Q: What does DFT-LDA give for rubidium hydrosulfide (space group Cmcm) (biaxially strained by +1% in the (001) plane)?
A: The energy relative to the unstrained cell is 0.278 meV/atom and the mean in-plane stress, positive in tension is 0.241 GPa.

Q: What does r²SCAN shifted to the HSE06 gap with spin–orbit coupling give for K3La2BiS6 (space group C2/m)?
A: The onset of direct absorption at 1 per μm is 3.23 eV, the calculated onset above band gap is 0.04 eV, the onset of direct absorption at 10 per μm is 3.23 eV, the direct absorption at 589 nm is 0.00 per μm and the efficiency of an ideal solar cell 0.5 μm thick by direct absorption is 2.6 %.

Q: What does r²SCAN+U with spin–orbit coupling give for InTiF5 (space group Immm)?
A: The undoped Seebeck coefficient (900 K) is 607 μV/K.

Q: What does DFT (r2SCAN) give for CaSc3Ag4 (space group P4/mmm)?
A: The field gradient Vzz (Ca) is -0.17 ×10²¹ V/m², the field gradient's asymmetry (Ca) is 0.00, the quadrupole coupling size (Ca) is 0.172 MHz, the highest NQR line (Ca) is 0.037 MHz, the field gradient Vzz (Ag) is 3.38 ×10²¹ V/m² and the field gradient's asymmetry (Ag) is 0.62.